First-principles data

Compound	Space group	System	Functional	Result	observed
BAl6P2As5	Imm2	+1% biaxial strain in the (001) plane, other dimensions held	HSE06	theoretical smallest direct gap 1.451 eV	-
Mg3Y2LuN3O3	C2/m	-	HISS	theoretical smallest direct gap 2.765 eV; hole mass (harmonic mean over directions) 0.378 m_e	-
Sn3Pt2S8Se2	P3m1	uniaxially strained by -1.5% along [11-20], zero transverse strain	HSE06+D3(BJ)	theoretical smallest direct gap 2.094 eV; energy relative to the unstrained cell 2.543 meV/atom; uniaxial stress, positive in tension -2.690 GPa	-
RbLiSO4	F-43m	on the lattice of CsLiSO4	B1WC	theoretical smallest direct gap 6.620 eV	-
Rb3YCl6	R-3	-	HSE06	theoretical smallest direct gap 6.565 eV	-
ordered In0.5Ga0.5As	Cm	(001)-plane biaxial strain: +1.5%	HSE06	theoretical smallest direct gap 0.579 eV	In0.5Ga0.5As (alloy, F-43m): band gap = 0.72 eV (polycrystal, 300 K, direct, n = 5e16 to 2.5e18 cm-3, photoconductivity)
NaK2I3	I4/mmm	-	SCAN	theoretical smallest direct gap 4.310 eV	-
AgNCO	P21/m	-	r2SCAN+D3(BJ)	theoretical smallest direct gap 3.459 eV	-
Y3TaO7	Cmcm	-	HSE06	theoretical smallest direct gap 5.261 eV	-
Li6H2ClF3	Cm	-	WC	theoretical smallest direct gap 4.200 eV	-
Mg2GeSe4	Fd-3m	-	HSE06	theoretical smallest direct gap 0.186 eV	Mg2GeSe4 (orthorhombic, Pnma): band gap = 2.02 eV (single crystal)
Mg2CdZn3Te6	P3m1	-	LDA	theoretical smallest direct gap 1.171 eV	-
SiH3I	Pmn21	external pressure of 3 GPa	DD-r2SCANH	theoretical smallest direct gap 4.704 eV	-
MgY2ZrN4	I-42m	-	PBE0	theoretical smallest direct gap 4.046 eV; shear modulus (Hill average) 40.55 GPa; Young's modulus (Hill average) 109.4 GPa; elastic constant C11 151.4 GPa; elastic constant C12 102.7 GPa; elastic constant C13 108.7 GPa	-
Zr2TiS3H3I3	Cm	-	HSE06+D3(BJ)	theoretical smallest direct gap 2.257 eV; hole mass (harmonic mean over directions) 1.372 m_e; shear modulus (Hill average) 36.09 GPa; Young's modulus (Hill average) 89.09 GPa; Poisson's ratio (Hill average) 0.234	-
ordered AlP0.5As0.25Sb0.25	Amm2	(001)-plane biaxial strain: -0.75%	HSE06	theoretical smallest direct gap 1.244 eV	-